DFT results

When Ag2TiO3 (C2/c) is calculated with r2SCAN, the average partial charge on silver by Bader partitioning is 0.60 e, the average partial charge on titanium by Bader partitioning is 2.32 e and the average partial charge on oxygen by Bader partitioning is -1.17 e.

We ran r2SCAN on Ag2AlAsS4 (P1) and found that its largest component of the Pockels tensor is 16.2 pm/V, its maximum electro-optic figure of merit n³r is 280 pm/V and its highest n³r normalized by the relative permittivity in the field direction is 22.7 pm/V.

We ran r2SCAN+rVV10 shifted to the HSE06 gap on C17H13N3O (P-1) and found that its n(0) is 1.82, its optical dielectric constant is 3.32, its n(589 nm) is 1.89, its Δn(λ → ∞) is 0.286, its birefringence at a wavelength of 589 nm is 0.332 and its Abbe number is 17.

We ran r2SCAN with HSE06 band edges on interstitial H in YPS4 (I41/acd) (in the growth that favours it most) and found that its defect formation energy E^f for a mid-gap Fermi level is 1.26 eV.

When LiLaGaNbN4 (P31) is calculated with r2SCAN with independent particles and HSE06's gap, at 589 nm, the birefringence at 589 nm (if below the direct band gap) is 0.009 and the n at 589 nm (for ħω < direct Eg) is 2.60.

When tetragonal Pd9Ga2Sb (P4/mmm) is calculated with r2SCAN, the N(EF) with SOC is 0.64 per eV per atom.

When cubic Cs2TlInCl6 (Fm-3m) is calculated with r2SCAN+rVV10, the conduction-band effective mass is 0.39 m₀.

We ran r2SCAN on rhombohedral NaScPb2O6 (R3) (-0.5% (10-10) biaxial strain) (remark: without LO-TO splitting) and found that its highest optical phonon frequency at Γ is 592 1/cm.

When trigonal ScTlSnBr6 (P312) ([1-100] axis strained uniaxially by -1.5%) is calculated with PBEsol, the cell volume per atom is 34.8 Å³/atom.

We ran r2SCAN on trigonal Ba2Sr2Ir2O9 (P-3m1) and found that its formation enthalpy is -2.05 eV per atom.

When tetragonal Ba4Bi3O10 (I4/mmm) is calculated with r2SCAN, the calculated energy gap is 0.00 eV.

We ran r2SCAN+rVV10 on monoclinic RhIrCl6 (C2) and found that its hole effective mass at 13° from [10−1] is 2.2 m₀, its effective hole mass parallel to b is 3.1 m₀ and its hole effective mass at 14° from [101] is 3.9 m₀.

We ran r2SCAN with HSE06 band edges on Mg on the Al site in monoclinic AgAlGe2O6 (C2/c) (remark: further charges may be stable) and found that its photoluminescence linewidth at 300 K for recombination of a conduction-band electron with the defect in charge state 0 is 0.60 eV.

When cubic Sr3Rh4Sn4 (I-43m) is calculated with r2SCAN, the plasma energy ħω_p is 2.28 eV, the Fermi velocity vF (rms) is 3.28 ×10⁵ m/s and the ρλ is 33.4 ×10⁻¹⁶ Ω m².

When trigonal Sc3Sb2S (P-3m1) is calculated with the Boltzmann equation for a metal (r2SCAN, scaled by Ziman's formula, with PBEsol's spin-orbit correction), the electrical resistivity due to phonon scattering at 77 K in the Ziman approximation, using r2SCAN with any correction for spin-orbit interaction is 5.53 μΩ cm.

We ran r2SCAN on monoclinic NaCuPO4 (P2_1/c) and found that its modulus of elasticity in shear is 47.9 GPa, its E is 121 GPa, its transverse contraction ratio is 0.27, its density ρ is 3.93 g/cm3, its bulk modulus (K) is 82.6 GPa and its universal anisotropy is 0.47.

We ran r2SCAN on orthorhombic Nb2Rh3Ir3 (Pmmm) and found that its reflectance at a wavelength of 450 nm is 67 %, its reflectance at a wavelength of 550 nm is 62 %, its reflectance at a wavelength of 633 nm is 65 % and its reflectance at a wavelength of 650 nm is 65 %.

When trigonal MgCdHg4Te6 (P3m1) is calculated with SevenNet-0 (machine-learned potential), the GH is 9.62 GPa, the VRH Young's modulus is 26.36 GPa, the elastic stiffness constant C11 is 49.92 GPa, the elastic stiffness constant C12 is 27.72 GPa, the elastic stiffness constant C13 is 24.51 GPa and the elastic stiffness constant C33 is 51.75 GPa.

When Mo2SeTe3 (Pm) (-1.5% uniaxial strain along [100]) is calculated with vdW-DF2, the cell volume per atom is 28.4 Å³/atom.

When cubic Mg2PtGa (F-43m) is calculated with r2SCAN, for the best-conducting or the mean polarisation, the lowest plasmon energy (best-conducting or mean polarization) is 1.70 eV.

We ran HSE06 on hexagonal Ga4SiC4 (P6_3mc) and found that its calculated energy gap is 1.69 eV.

We ran r2SCAN+U on monoclinic Li2CuPtO4 (P2/m) and found that its calculated minimum vertical gap between the valence and conduction bands is 1.91 eV and its calculated band gap with SOC is 1.69 eV.

When rhombohedral HgSn2I4 (R-3m) is calculated with r2SCAN+rVV10, the in-plane electron effective mass m*ab is 0.26 m₀ and the c-axis electron effective mass is 0.92 m₀.

We ran r2SCAN on Zr2NbSn (P4/mmm) and found that its reflectance at a wavelength of 450 nm is 54 %, its reflectance at a wavelength of 550 nm is 53 %, its reflectance at a wavelength of 633 nm is 51 % and its reflectance at a wavelength of 650 nm is 52 %.